Computed values

DFT-r2SCAN gives AlGa3P4 (R3m, rhombohedral) a conventional cell volume (hexagonal axes) of 488.0 Å³, a number of atoms in the cell of 24 and a volume per atom of 20.33 Å³. r²SCAN+rVV10 gives BeBaS2 (I-4m2, tetragonal) a unit cell volume of 165.0 Å³ and a number of atoms in the cell of 8. SevenNet-l3i5 (machine-learned potential) gives Hg2CdMg3Te6 (Pm, monoclinic) a unit cell volume of 430.1 Å³, a number of formula units Z of 1 and a volume per atom of 35.84 Å³. DFT-PBEsol gives WGaScO6 (P-31c, trigonal) a conventional cell volume of 200.3 Å³ and a number of formula units Z of 2. PET-MAD-S 1.6 (machine-learned potential) predicts that PdSc5 (C2/m, monoclinic) has a cell volume of 270.7 Å³, a number of atoms in the cell of 12 and a volume per atom of 22.56 Å³. DFT-HSE06 predicts that Al5Mn (Amm2, orthorhombic) has a unit cell volume of 168.0 Å³ and a number of atoms in the cell of 12. DFT-PBEsol predicts that RhTa3 (Cmcm, orthorhombic) has a cell volume (16 atoms) of 263.5 Å³. r²SCAN+U gives OsMn2CoO6 (P1, triclinic) a unit cell volume of 107.7 Å³, a number of atoms in the cell of 10 and a volume per atom of 10.77 Å³. DFT-PBEsol gives AlCu2Ag2 (R3m, rhombohedral) a unit-cell volume (hexagonal axes) of 215.9 Å³ and a number of formula units Z of 3. DFT-PBEsol gives GaZn2Y (Cmcm, orthorhombic) a volume of the unit cell (16 atoms) of 283.3 Å³. DFT-HSE06 predicts that Zn2AgZr (Cmcm, orthorhombic) has a volume of the unit cell of 278.1 Å³ and a number of formula units Z of 4. PET-OMAD-S+D3(BJ) (machine-learned potential) gives Pt3ZrS3Se5 (Pm, monoclinic) (remark: doubtful: it relaxed to a cell whose proportions differ from the given one's by over 8%) a unit-cell volume of 228.0 Å³ and a number of atoms in the cell of 12. SevenNet-0 (machine-learned potential) predicts that LiF (Fm-3m) has a unit-cell volume (8 atoms) of 68.33 Å³ and a volume per atom of 8.541 Å³. PET-MAD-S 1.6 (machine-learned potential) gives GaInAu2O4 (P-6m2, hexagonal) a unit-cell volume of 214.2 Å³, a number of formula units Z of 2 and a volume per atom of 13.39 Å³. DFT-r2SCAN predicts that Sn4ReTa3W4 (Amm2, orthorhombic) has a cell volume V (24 atoms) of 465.9 Å³. DFT-r2SCAN predicts that CdHgZn2S4 (I-42m) has a unit cell volume (16 atoms) of 358.9 Å³.